DFT results

r2SCAN+U run on Ba1 K2 O12 Pu3 (P-1, #2) finished: magnetisation = 0.074 T
r2SCAN-L run on Hf4InC2Sb (P-6m2), at 5 GPa finished: volume = 16.9 Å³/atom
r2SCAN+rVV10 with HSE06 band edges run on BaO2 (001)/Y2MoO6 (100) finished: valence offset (film less substrate) = 0.953 eV, conduction offset (film less substrate) = 1.48 eV
r2SCAN run on Nb2InC MAX phase (P63/mmc) (remark: without LO-TO splitting) finished: highest zone-center phonon frequency = 624 cm-1
r2SCAN run on Ir1 Sn1 Yb1 (P-62m, #189) finished: states at the Fermi level = 0.93 per eV per atom
r2SCAN run on Cu4 O5 Pt1 (P2/m, #10) finished: elastic constant (C11) = 183 GPa, elastic constant (C12) = 141 GPa, elastic constant (C13) = 156 GPa, elastic constant (C22) = 385 GPa, elastic constant (C23) = 138 GPa, elastic constant (C33) = 180 GPa
r2SCAN run on CoRh2Ir (I-4m2) finished: electrons per atom (filled shells, Co 3d) = 7.6, band centre from the Fermi level (filled shells, Co 3d) = -2.91 eV, electrons per atom (filled shells, Rh 4d) = 8.2, band centre from the Fermi level (filled shells, Rh 4d) = -3.17 eV, electrons per atom (filled shells, Ir 5d) = 7.9, band centre from the Fermi level (filled shells, Ir 5d) = -3.47 eV
r2SCAN run on Zr3RhPt2ZnAl2 (Amm2) finished: electrons per atom (filled shells, Zn 3d) = 9.9, band centre from the Fermi level (filled shells, Zn 3d) = -7.23 eV, electrons per atom (filled shells, Al 3p) = 2.3, band centre from the Fermi level (filled shells, Al 3p) = -3.08 eV
r2SCAN run on tetragonal Ru2Ge3, (001) face, top layer Ru, then 2 Ge finished: work function = 4.30 eV
PBEsol run on Cu1 Mo2 Rh1 (P4/mmm, #123) (remark: without LO-TO splitting) finished: highest zone-center phonon frequency = 236 cm-1
r2SCAN+U and HSE06 run on Ni1 O3 Se1 (Pnma, #62) finished: electronic permittivity = 4.24, ionic permittivity = 5.06, refractive index = 2.06, birefringence = 0.147, reflectance below the gap = 0.120, electronic polarisability = 6.84 Å³ per formula unit
r2SCAN+rVV10 run on At2 Pb3 Se2 (C2/m, #12) finished: energy above hull = 32 meV/atom, density = 7.76 g/cm³, formation energy with spin-orbit coupling = -0.467 eV/atom
r2SCAN run on SrIrRhO6 (P312) finished: density of states within about 0.4 eV of the Fermi level = 0.533 states/eV per atom, spin polarisation near the Fermi level = 23.97 %, largest spin moment on one atom = 0.999 μB
PET-MAD-S 1.6 (machine-learned potential) run on WO2 (Fm-3m), +0.5% biaxial strain in the (001) plane finished: lowest optical phonon at the zone centre (negative if imaginary) = 399.8 cm⁻¹
r2SCAN+SOC run on Cu2 Hf1 Se1 Te2 (C2/m, #12) finished: r2SCAN gap with the coupling = 0.12 eV
r2SCAN run on Al1 Cu2 Ga1 Se4 (I-42m, #121) finished: field gradient Vzz (Se) = -16.1 ×10²¹ V/m², field gradient's asymmetry (Se) = 0.94
r2SCAN run on Te4 Ti3 (C2/m, #12) finished: mean field temperature = 265 K, Curie Weiss temperature = 167 K
r2SCAN run on Mg1 Na2 O4 Si1 (Pna2_1, #33), at T = 300 K finished: lattice thermal conductivity (b) = 1.5 W/(m K), lattice thermal conductivity (c) = 2.4 W/(m K)
r2SCAN+rVV10 run on Sb2 Sn1 Te1 (R3m, #160) finished: net magnetic moment = 0.00 μB/atom
PBEsol run on As1 Mg1 Pd1 (I4/mmm, #139) finished: formation energy = -0.61 eV/atom
r2SCAN+rVV10 run on Ba4 Br6 O1 (P6_3mc, #186), at T = 300 K finished: cubic forces at classical thermal displacements percent of harmonic = 22, four phonon percent of heat carrying phonons scattering = 12, tunnelling percent of conductivity = 23
r2SCAN+rVV10 run on Bi2 Ti1 Y6 (P-62m, #189) finished: mean Bader basin volume (Y) = 21.8 Å³, mean Bader basin volume (Ti) = 43.5 Å³, mean Bader basin volume (Bi) = 45.1 Å³
r2SCAN run on Ca2 N4 Sc3 (R-3m, #166), spin-orbit: if heavy finished: resistivity at 300 K of a square wire 8 nm wide in r2SCAN, with any correction for spin-orbit coupling = 31.5 μΩ cm
HSE12s run on Cl17 P1 W6 (Imm2, #44), neutral interstitial fluorine atom, 24 atoms per supercell finished: net spin moment of the cell = 1 μB, largest spin moment on one atom = 1.324 μB
r2SCAN+rVV10 shifted to the HSE06 gap run on Na2MnThSe4 (P2/m) finished: refractive index at long wavelengths = 2.44, electronic permittivity = 5.94, refractive index at 589 nm = 2.62, birefringence at long wavelengths = 0.170, birefringence at 589 nm = 0.244, onset of direct absorption at 1 per μm = 2.68 eV
r2SCAN run on Ge2 Hf1 Zr1 (R-3m, #166) finished: quadrupole coupling size (Zr) = 1.12 MHz, highest NQR line (Zr) = 0.336 MHz, field gradient Vzz (Ge) = 0.10 ×10²¹ V/m², field gradient's asymmetry (Ge) = 0.00, quadrupole coupling size (Ge) = 0.483 MHz, highest NQR line (Ge) = 0.081 MHz
r2SCAN+SOC run on Al2 B2 Ba1 O7 (R32, #155), p-type carriers (remark: The holes are so heavy that they may hop rather than move in bands, which the calculation assumes) finished: Seebeck coefficient at 300 K (doping 1e+18 per cm³) = 801 μV/K, Seebeck coefficient at 300 K (doping 1e+19 per cm³) = 602 μV/K, Seebeck coefficient at 300 K (doping 1e+20 per cm³) = 404 μV/K, Seebeck coefficient at 300 K (doping 1e+21 per cm³) = 203 μV/K
r2SCAN run on Cu1 Zr1 (Pnma, #62) finished: colour CIELAB (L*) = 78, colour CIELAB (a*) = -1, colour CIELAB (b*) = 8, colour CIELAB (C*) = 8
r2SCAN+U run on Co1 O6 Sr3 Zn1 (C2/c, #15) finished: gap slope with pressure = -15.1 meV/GPa, calculated gap slope with log volume = 1.90 eV, calculated least direct gap slope with log volume = 1.94 eV, log moment slope with log volume = 1.10, hydrostatic bulk modulus = 126 GPa
r2SCAN run on Ag1 Ca2 Si2 (C2/m, #12) finished: elastic constant (C44) = 44.5 GPa, elastic constant (C55) = 42.1 GPa, elastic constant (C66) = 46.1 GPa, elastic constant (C15) = 3.0 GPa, elastic constant (C25) = 8.0 GPa, elastic constant (C35) = 10.9 GPa
r2SCAN+rVV10 run on Nb (111)/PbI2 (0001) [4H polytype] interface finished: shortest distance across = 2.87 Å
r2SCAN run on Cs1 F5 Tl2 Zn1 (I4/mcm, #140) finished: nearest neighbours (Zn–F) = 1.90 Å, nearest neighbours (Tl–F) = 2.67 Å, nearest neighbours (Cs–F) = 3.11 Å